Calculated properties

Crystal	Symmetry	Case	Method	Result
tetragonal lithium copper vanadium oxide (LiCu2VO4)	I-42m, #121	temperature: 300	Boltzmann equation in r²SCAN+U	average phonon linewidth-to-frequency ratio at room temperature from the Boltzmann transport equation with r2SCAN+U 10.55 %
tetragonal magnesium manganese oxide (Mg4MnO5)	I4/m, #87	temperature: 300	Boltzmann equation in r²SCAN+U	average phonon linewidth-to-frequency ratio at room temperature from the Boltzmann transport equation with r2SCAN+U 1.17 %; off-diagonal share of the phonon thermal conductivity at room temperature in an r2SCAN+U BTE calculation 3.19 %
tetragonal GeNiO6Te	P42nm, #102	temperature: 300	Boltzmann equation in r²SCAN+U	average phonon linewidth-to-frequency ratio at room temperature from the Boltzmann transport equation with r2SCAN+U 0.84 %; off-diagonal share of the phonon thermal conductivity at room temperature in an r2SCAN+U BTE calculation 1.32 %
rhombohedral magnesium nickel oxide (MgNiO2)	R-3m, #166	temperature: 300	Boltzmann equation in r²SCAN+U+rVV10	average phonon linewidth-to-frequency ratio at room temperature from the Boltzmann transport equation with r2SCAN+U 0.98 %; off-diagonal share of the phonon thermal conductivity at room temperature in an r2SCAN+U BTE calculation 0.88 %